DFT results

1. tetragonal scheelite lutetium niobate: HSE volume 12.0 Å³ per atom